Computed values

Q: What does r2SCAN+rVV10 give for Zr2Si2TeSe (P4mm, #99)?
A: The unit cell volume is 122.8 Å³ and the number of formula units Z is 1.

Task: estimate the AM05 result for Pd2HfP2 (P-3m1, #164).
Answer: cell volume (Z = 1) 79.40 Å³ and volume per atom 15.88 Å³

Q: What does r²SCAN give for Li2NBr (C2/m, #12)?
A: The unit cell volume is 275.7 Å³ and the number of atoms in the cell is 16.

Task: estimate the r²SCAN result for Sn4CoFe4 (I4/m, #87).
Answer: conventional cell volume 336.6 Å³, number of atoms in the cell 18 and volume per atom 18.70 Å³